Simulation summary

With PBEsol, we obtain for Cd2Hg3Zn3Te8 [P3m1] a conventional cell volume of 510.5 Å³ and a number of formula units Z of 1.